Computed values

La3Zn2Ge (P-3m1, #164) was studied in r2SCAN meta-GGA, where its mean Bader basin volume (La) equals 24.8 Å³, its mean Bader basin volume (Zn) equals 26.0 Å³ and its mean Bader basin volume (Ge) equals 32.6 Å³.

Within r2SCAN meta-GGA, TiTa3C4 (Pm-3m, #221) is found to have a mean Bader basin volume (Ti) of 8.0 Å³, a mean Bader basin volume (Ta) of 10.6 Å³ and a mean Bader basin volume (C) of 11.8 Å³.

Sr3CaRu2O9 (P21/c) was studied in r2SCAN meta-GGA, where its mean Bader basin volume (Sr) equals 16.2 Å³, its mean Bader basin volume (Ca) equals 10.5 Å³, its mean Bader basin volume (Ru) equals 9.8 Å³ and its mean Bader basin volume (O) equals 13.1 Å³.

Within r2SCAN meta-GGA, Ba2SrMoO6 (I4/m, #87) is found to have a mean Bader basin volume (Ba) of 23.8 Å³, a mean Bader basin volume (Sr) of 15.3 Å³, a mean Bader basin volume (Mo) of 8.3 Å³ and a mean Bader basin volume (O) of 14.3 Å³.

Within r²SCAN+rVV10, RbH2SI (Pmma) is found to have a mean Bader basin volume (Rb) of 30.2 Å³, a mean Bader basin volume (H) of 6.8 Å³, a mean Bader basin volume (S) of 34.1 Å³ and a mean Bader basin volume (I) of 57.0 Å³.

Sc6Zn3Ga (P2_1/m, #11) was studied in r2SCAN meta-GGA, where its mean Bader basin volume (Sc) equals 13.5 Å³, its mean Bader basin volume (Zn) equals 27.9 Å³ and its mean Bader basin volume (Ga) equals 32.0 Å³.

CsNaThI6 (P-31c, #163) was studied in r²SCAN+rVV10, where its mean Bader basin volume (Cs) equals 41.5 Å³, its mean Bader basin volume (Na) equals 10.2 Å³, its mean Bader basin volume (Th) equals 23.2 Å³ and its mean Bader basin volume (I) equals 58.1 Å³.

VMn2CoIr2Ga2 (P-4m2) was studied in r2SCAN meta-GGA, where its mean Bader basin volume (V) equals 10.6 Å³, its mean Bader basin volume (Mn) equals 10.5 Å³, its mean Bader basin volume (Co) equals 11.8 Å³, its mean Bader basin volume (Ir) equals 20.2 Å³ and its mean Bader basin volume (Ga) equals 11.7 Å³.